Calculated properties

* CrF₅ in Pbcm, Cl_F defect (site 3 of 4), 1 in 20: TASK total spin moment per cell 4 μB, maximum local spin moment 1.354 μB
* Ba₃Mg₂Cu₂Sb₄ in P3̄m1, La_Ba defect (12-fold site), 1 in 12: r²SCAN+D3(BJ)-ATM (remark: doubtful) total spin moment per cell 0.000 μB, maximum local spin moment 0.000 μB
* KSbO3-type KBiO₃, neutral V_K defect (3-fold site), 60-atom cell: optB88-vdW (remark: doubtful: the moment doesn't fit the electron count, so bands are partly filled on this k-mesh) total spin moment per cell 0.722 μB, maximum local spin moment 0.032 μB
* Y6MoO12 in R-3, P substituting for O (next to 4 Y), 1 in 36: PBEsol total spin moment per cell 1 μB, maximum local spin moment 0.323 μB
* HfTi2SiO8 in P2, neutral Ti vacancy (site 2 of 2), 24-atom cell: r2SCAN total spin moment per cell 4 μB, maximum local spin moment 0.771 μB
* K₅PdO₂Br in P4/mmm, Ca_K defect (10-fold site), 1 in 20: r²SCAN+rVV10 (remark: doubtful: the moment doesn't fit the electron count, so bands are partly filled on this k-mesh) total spin moment per cell 0.782 μB, maximum local spin moment 0.009 μB
* K₂CaSnO₄ in P2/m, neutral V_K defect (site 1 of 2), 32-atom cell: LDA (remark: doubtful: the moment doesn't fit the electron count, so bands are partly filled on this k-mesh) total spin moment per cell 0.888 μB, maximum local spin moment 0.096 μB
* LuH₂O₂Cl in Pnma, S_Cl defect, 1 in 8: r2SCAN total spin moment per cell 1 μB, maximum local spin moment 0.649 μB
* VZn₇ in Fm3̄m, neutral Zn_V defect, 32-atom cell: PBEsol (remark: doubtful) total spin moment per cell 2.144 μB
* tetragonal Cu₂CdGeSe₄, Mn_Cd defect, 1 in 4: MS-B86bl total spin moment per cell 4.995 μB, maximum local spin moment 4.360 μB
* Al7N2As5 in Cm, Si substituting for As (site 3 of 3), 1 in 10: r2SCAN (remark: doubtful) total spin moment per cell 0.235 μB, maximum local spin moment 0.034 μB
* hexagonal Ga₂S₃, C_S defect (site 3 of 3), 1 in 18: r2SCAN total spin moment per cell 2 μB